| crystal | symmetry | system | method | remark | result |
|---|---|---|---|---|---|
| Co₃Ti₃Te₂O₁₆ | Cm | - | r2SCAN+U | - | theoretical E_g (direct) 0.61 eV; theoretical E_g (with SOC) 0.60 eV |
| magnesium cadmium oxide Mg₃CdO₄ | Pmmm | conduction electrons | HSE06 + SOC | - | Seebeck coefficient (1e+18 cm⁻³ doping, 300 K) -345 uV/K; Seebeck coefficient (1e+19 cm⁻³ doping, 300 K) -161 uV/K; Seebeck coefficient (1e+20 cm⁻³ doping, 300 K) -45 uV/K |
| FeZnGe₂O₆ | R3 | - | DFT-HSE06 | - | theoretical electronic band gap 0.00 eV |
| AgC₁₂N₂H₈Cl | C2 | - | r2SCAN+rVV10 | without LO-TO splitting | highest-frequency Γ mode without LO–TO splitting 3163 cm^-1 |
| La2PtGa10 | I4/mmm | - | DFT-r2SCAN | - | orbital-resolved DOS at E_F for La 5d (eV⁻¹ per La atom) 0.24; orbital-resolved DOS at E_F for La 4f (eV⁻¹ per La atom) 0.10; orbital-resolved DOS at E_F for Pt 5d (eV⁻¹ per Pt atom) 0.073; orbital-resolved DOS at E_F for Ga 4s (eV⁻¹ per Ga atom) 0.052; orbital-resolved DOS at E_F for Ga 4p (eV⁻¹ per Ga atom) 0.14 |
| strontium aluminum gallium sulfide Sr₂Al₇GaS₁₄ | P1 | - | DFT-HSE06 | - | avg. distance from Al to its 4 NNs 2.254 Å |
| monoclinic Ba₂MgSi₂O₇ | - | N(O) defect, Wyckoff position 4e at (0, 0.33, 0.25) | r2SCAN with HSE06 band edges | - | ε(+/0) − E_v 0.97 eV; E_c − ε(+/0) 5.28 eV; ε(0/−) − E_v 2.38 eV; E_c − ε(0/−) 3.87 eV |
| V₅Fe₆Al intermetallic | Immm | - | DFT-r2SCAN | - | V–Fe nearest-neighbor distance 2.50 Å; Fe–Al nearest-neighbor distance 2.57 Å |